Mg<sub>6</sub>Ag<sub>10</sub>Zn (P-31m)
functional: r2SCAN
Ag 4d contribution to N(E<sub>F</sub>) in states per eV per Ag atom: 0.033
Zn 3d contribution to N(E<sub>F</sub>) in states per eV per Zn atom: 0.003

La<sub>5</sub>Pb<sub>3</sub>P (P6<sub>3</sub>/mcm)
functional: r2SCAN
La 5d contribution to N(E<sub>F</sub>) in states per eV per La atom: 0.22
La 4f contribution to N(E<sub>F</sub>) in states per eV per La atom: 0.012
Pb 6s contribution to N(E<sub>F</sub>) in states per eV per Pb atom: 0.003
Pb 6p contribution to N(E<sub>F</sub>) in states per eV per Pb atom: 0.059
P 3p contribution to N(E<sub>F</sub>) in states per eV per P atom: 0.018

CaAu<sub>3</sub>Bi (Cmcm)
functional: r2SCAN
Ca 3d contribution to N(E<sub>F</sub>) in states per eV per Ca atom: 0.38
Au 5d contribution to N(E<sub>F</sub>) in states per eV per Au atom: 0.082
Bi 6s contribution to N(E<sub>F</sub>) in states per eV per Bi atom: 0.018
Bi 6p contribution to N(E<sub>F</sub>) in states per eV per Bi atom: 0.71

CaYSi<sub>2</sub> (Cmcm)
functional: r2SCAN
Ca 3d contribution to N(E<sub>F</sub>) in states per eV per Ca atom: 0.22
Y 4d contribution to N(E<sub>F</sub>) in states per eV per Y atom: 0.33
Si 3p contribution to N(E<sub>F</sub>) in states per eV per Si atom: 0.086